First-principles data

1. WSr2Na3O6 (C2/m, #12): r²SCAN+U shifted to the HSE06 gap computed absorption onset relative to the band gap 0.24 eV, direct absorption onset at α = 10 μm⁻¹ 4.39 eV, 589 nm absorption coefficient due to k-conserving transitions 1.0 per μm, ideal solar conversion efficiency of a 0.5 micron thick PV cell without phonon-assisted absorption 8.4 %
2. a-B0.53Mg0.27Zr0.2Ox: r²SCAN+rVV10 (remark: a learned potential made the glass) material density 3.219 g cm⁻³, Young's modulus 89.200 GPa, average coordination number of the cations 4.310, mean bond length 1.819 Å, energy of formation -2.908 eV atom⁻¹
3. ZnHg2Cd3Se6 (P3m1, #156): HSEsol computed band gap 0.64 eV
4. Ni2BaF6 (P-31m, #162): r²SCAN+U saturation magnetisation μ_0M_s 0.34 T
5. BaSiF6 (R-3, #148), in the SrSiF6 lattice: optPBE-vdW effective mass of electrons 0.54 m_e
6. InAlPBi (P-4m2): PET-OMAD-S (machine-learned potential) arithmetic mean of the Voigt and Reuss shear moduli 20.34 GPa, E_VRH 53.96 GPa, stiffness matrix element C11 81.65 GPa, stiffness matrix element C12 29.69 GPa, stiffness matrix element C13 42.87 GPa, stiffness matrix element C33 71.44 GPa
7. PdFe2NbTi2 (I4/mmm, #139): r²SCAN E_f -0.20 eV atom⁻¹
8. TaPr3O7 (Cmcm, #63): r²SCAN shifted to the HSE06 gap (remark: 4f levels left out) direct absorption onset at α = 1 μm⁻¹ 5.33 eV, computed absorption onset relative to the band gap 0.36 eV, direct absorption onset at α = 10 μm⁻¹ 5.67 eV, 589 nm absorption coefficient due to k-conserving transitions 0.00 per μm, ideal solar conversion efficiency of a 0.5 micron thick PV cell without phonon-assisted absorption 0.0 %
9. BaSm2Te4 (Pnma): r²SCAN+rVV10 Pugh's ductility index (B/G) 2.04, longitudinal elastic wave velocity (v_l) 3.33 km/s, transverse acoustic velocity 1.81 km/s, average acoustic velocity 2.02 km/s, Debye temp. 182 K, glass limit of κ_lat 0.35 W/(m·K)
10. ScOBr (Pmmn, #59): r²SCAN+rVV10 shifted to the HSE06 gap direct absorption onset at α = 1 μm⁻¹ 5.11 eV, computed absorption onset relative to the band gap 0.30 eV, direct absorption onset at α = 10 μm⁻¹ 5.30 eV, 589 nm absorption coefficient due to k-conserving transitions 0.00 per μm, ideal solar conversion efficiency of a 0.5 micron thick PV cell without phonon-assisted absorption 0.0 %
11. NbTlO2F2 (Cc, #9): DD-RSH-CAM with spin-orbit coupling computed difference between the lowest direct and fundamental band gaps (E_dir − E_g) in DD-RSH-CAM 0.03 eV
12. InAl2Sb3 (Cc): r²SCAN+rVV10 Sb rms displacement from equilibrium along a, ⟨u_a²⟩^(1/2), at 298 K 0.104 Å, √⟨u_b²⟩ of Sb at 298 K 0.104 Å, Sb c-axis RMS displacement at 298 K 0.107 Å
13. Zn17ZrHf (R3m, #160): r²SCAN ratio of absorption cross-section to particle volume for a small sphere suspended in water at wavelengths of 400 to 700 nm 8.9 μm²/μm³, ratio of absorption cross-section to particle volume for a small sphere suspended in water at wavelengths of 700 to 1350 nm 4.4 μm²/μm³
14. Sc4Ir5Al (P4/mmm): r²SCAN avg. Bader charge (Sc) 1.63 e, avg. Bader charge (Ir) -1.73 e, avg. Bader charge (Al) 2.13 e
15. Cu2ZrLaSb2 (P-3m1, #164), in the LaZrPd2Sb2 lattice: GGA-PBEsol bulk resistivity × MFP, c direction 13.50 10⁻¹⁶ Ω m²
16. double perovskite WZnBa2O6: HSE06 computed direct band gap 4.56 eV, computed SOC-corrected band gap 4.46 eV, computed minimum vertical band gap in the presence of SOC 4.54 eV
17. amorphous Fe78B13Mo9: r²SCAN (remark: a learned potential made the glass) harmonic phonon specific heat at 100 K 0.225 J g⁻¹ K⁻¹, harmonic phonon specific heat at 150 K 0.313 J g⁻¹ K⁻¹, harmonic phonon specific heat at 200 K 0.362 J g⁻¹ K⁻¹, harmonic phonon specific heat at 250 K 0.391 J g⁻¹ K⁻¹, harmonic phonon specific heat at room temperature 0.409 J g⁻¹ K⁻¹, harmonic phonon specific heat at 400 K 0.430 J g⁻¹ K⁻¹
18. Ca2Ru1.5Sb0.5O7 (Fd-3m, #227), random-alloy phase: r²SCAN E_f -2.05 eV atom⁻¹
19. ordered Si1.5Ge0.5C (Imm2, #44): r²SCAN lowest optical phonon frequency at Γ (imaginary shown as negative) 159.1 cm-1
20. VO5P (C2/m, #12): r²SCAN+rVV10 and r²SCAN Froehlich coupling parameter of the electron polaron 5.61, Fröhlich α (holes) 3.14, hole-polaron binding energy E_b 291 meV, hole polaron effective mass 5.1 m_e, average longitudinal optical (LO) phonon energy 91 meV
21. In6TlO9F3 (P1, #1): r²SCAN average volume per atom 12.9 A^3/atom
22. YCa (P-3m1, #164): r²SCAN closest Y–Y contact distance 3.55 Å, closest Ca–Ca contact distance 3.74 Å
23. InAg2Cs3F9 (P-3m1, #164): HSE06 size of the largest magnetic moment inside any silver atomic sphere 0.30 μB, size of the largest magnetic moment inside any fluorine atomic sphere 0.12 μB
24. FeCoRhPt (I-4m2): r²SCAN platinum 5d occupation number per atom 9.0, barycentre of the filled part of the Pt 5d band referenced to the Fermi energy -3.80 eV
25. PtFe2 (P-3m1, #164), pressurized to 20 GPa: HSE06 computed band gap 0.00 eV
26. Mg3NP (Pm-3m, #221): GAM average volume per atom 14.6 A^3/atom
27. langasite-type Ga2Ba3Ge4O14, absolute temperature 300 K: r²SCAN phonon frequency at 50% of cumulative κ_lat (grain size 100 nm) 57 cm-1, phonon frequency at 90% of cumulative κ_lat (grain size 100 nm) 177 cm-1
28. K2NdTmS4 (P2/m): r²SCAN+rVV10 shifted to the HSE06 gap refractive index n for 589 nm light polarised normal to (001) 2.18, refractive index n_b at 589 nm 2.31, real part of the refractive index for E ∥ a at 589 nm 2.32
29. film of Ta(110) on ZrO2(−111) (baddeleyite structure): r²SCAN+rVV10 (remark: this method failed a lab check: a work of adhesion's change between two substrates) interfacial work of separation 2.12 J/m^2, work of adhesion (limited to the metal's work of cohesion) 2.12 J/m^2, Young–Dupré contact angle 105 degrees
30. Pt6BaB4 (P-3m1, #164): r²SCAN wavelength of the dip in reflectivity 390 nm, reflectivity at the dip 33 %
31. Ba2BiMgO6 (Fm-3m): G₀W₀@r²SCAN band narrowing at E_F from r2SCAN to G0W0 10 %, occupied bandwidth from G₀W₀ on top of r²SCAN 2.85 eV, G_0W_0(r²SCAN) QP spectral weight Z at the Fermi energy 0.45
32. Ho2O3 (C2/m, #12): r²SCAN elastic stiffness C44 43.7 GPa, elastic stiffness C55 82.4 GPa, elastic stiffness C66 104 GPa, elastic stiffness C15 19.5 GPa, elastic stiffness C25 19.2 GPa, elastic stiffness C35 -5.7 GPa